Calculated properties

SO₂ [P2₁, #4]
functional: r2SCAN+D3(BJ)
lowest Γ-point phonon frequency excluding acoustic modes (imaginary reported as negative): 58.43 1/cm

TaSe₃ [P2₁/m, #11]
functional: r2SCAN+rVV10
interband contribution to ε2 at 0.5 eV: 10
interband contribution to ε2 at 0.75 eV: 4.6
interband contribution to ε2 at 1 eV: 6.6
interband contribution to ε2 at 1.25 eV: 5.6
interband contribution to ε2 at 1.5 eV: 7.3
interband contribution to ε2 at 2 eV: 5.3

SbBO4 [I41/amd], at 300 K
functional: r2SCAN meta-GGA
intragrain lattice thermal conductivity along a for a grain size of 100 nm: 12 W m⁻¹ K⁻¹
lattice thermal conductivity along the b axis within a single 100 nm grain: 12 W m⁻¹ K⁻¹
c-axis lattice thermal conductivity of a single 100 nm grain: 15 W m⁻¹ K⁻¹

Y3AgGa2 [P4/mmm]
functional: r2SCAN meta-GGA
interband contribution to ε2 at 3 eV: 10
interband contribution to ε2 at 5 eV: 5.9

V₂As [Cmce, #64]
functional: r2SCAN meta-GGA
V/N: 15 A^3/atom

ZnZrF6 [R-3]
functional: DFT (PBEsol)
lowest Γ-point phonon frequency excluding acoustic modes (imaginary reported as negative): 15.56 1/cm

Cu(111) deposited on Ta-terminated tungsten carbide-type TaN(10−11)
functional: r2SCAN+rVV10
work of separation W_sep: 3.65 J/m^2
W_adh (upper limit 2 × metal surface energy): 3.65 J/m^2
Young contact angle θY: 14 degrees
interface spacing: 2.28 Å

MnFe6Sn [Cmmm], (010) surface
functional: r2SCAN meta-GGA
surface energy: 1.9 J/m^2

Cu₆SnSi [Pmm2, #25]
functional: r2SCAN meta-GGA
number of electrons in occupied 3p states per Si atom: 3.5
occupied Si 3p band centre relative to EF: -4.32 eV

In₃GaBAs₅ [R3m, #160]
functional: r2SCAN meta-GGA
electronic DOS in a window of about ±0.2 eV centered on the Fermi energy: 0.038 states/eV per atom

Cu2NiIrO6 [R3]
functional: r2SCAN+U
Fermi-level DOS including spin-orbit effects: 0.16 per eV per atom

BaSbO3 [C2/m]
functional: r2SCAN shifted to the HSE06 gap
calculated E_onset − Eg: 1.20 eV
direct-transition absorption onset at α = 10 × 10⁴ cm⁻¹: 2.72 eV
absorption coefficient at 589 nm from direct transitions: 0.00 per μm
ideal solar cell efficiency η (thickness L = 0.5 μm, direct absorption): 4.1 %

YScIn2N4 [P-42m]
functional: DFT (PBEsol)
remark: doubtful
total (electronic + ionic) dielectric constant: 12

C₁₈H₁₂CuKN₂O₂ [P-1, #2]
functional: r2SCAN+rVV10 shifted to the HSE06 gap
refractive index at 589 nm in a direction 20° from the a axis: 1.91
refractive index at 589 nm at 31° to the c axis: 2.02
principal refractive index at 589 nm (50° from b): 2.73

BaPoO₃ [P2₁/m, #11]
functional: r2SCAN meta-GGA
average Bader volume of Ba: 25.0 Å^3
average Bader volume of Po: 19.8 Å^3
average Bader volume of O: 17.2 Å^3

CaHgI4 [P2/m]
functional: r2SCAN+rVV10
formation energy relative to the convex hull: 35 meV per atom
cohesive energy: 2.52 eV per atom
crystallographic density Dx: 5.43 g/cc
spin-orbit-corrected formation energy per atom: -1.042 eV per atom

Rb₂WSCl₅ [I4mm, #107]
functional: r2SCAN+U+rVV10 shifted to the HSE06 gap
calculated E_onset − Eg: 0.37 eV
direct-transition absorption onset at α = 10 × 10⁴ cm⁻¹: 2.89 eV
absorption coefficient at 589 nm from direct transitions: 0.00 per μm
ideal solar cell efficiency η (thickness L = 0.5 μm, direct absorption): 12.5 %

SrCu3O4 [Pm-3n]
functional: r2SCAN+U
maximum on-site magnetic moment: 0.58 μ_B
μ0M: 0.00 T
energy by which FM order is favored over the best competing order: -69.2 meV per magnetic atom

lenaite (AgFeS₂)
functional: r2SCAN and HSE06
C11: 86.1 GPa
C12: 61.2 GPa
C13: 58.1 GPa
C33: 75.3 GPa
C44: 19.3 GPa
C66: 21.6 GPa

HfCo₂Au [P4/mmm, #123]
functional: r2SCAN meta-GGA
m(Hf): -0.23 μ_B
m(Co): 0.82 μ_B

Ag₂Al₂Se₃S [C2, #5], magnesium-for-aluminum substitution, in the growth environment that most promotes this defect
functional: r2SCAN with HSE06 band edges
formation energy at the VBM for charge state 0: 1.30 eV
formation energy at the VBM for charge state -1: 1.50 eV

Y₃GaO [Cmcm, #63]
functional: r2SCAN meta-GGA
rigidity modulus: 57.0 GPa
elastic modulus: 140 GPa
Poisson's ratio: 0.23
crystallographic density Dx: 5.55 g/cc
bulk modulus (K): 85.3 GPa
universal anisotropy: 0.12

YZrRh2 [Fm-3m]
functional: r2SCAN meta-GGA
magnetization M: 0.0 Bohr magnetons per atom

CrAsO₄ [I4₁md, #109]
functional: r2SCAN+U
DOS effective mass md* of the conduction band: 0.47 m0
Nc at 300 K: 8.2e+18 cm⁻³
spacing of the two lowest conduction bands in the spin channel of the CBM: 1.33 eV
hole eff. mass: 4.8 m0
valence-band density-of-states effective mass: 4.4 m0
Nv at 300 K: 2.3e+20 cm⁻³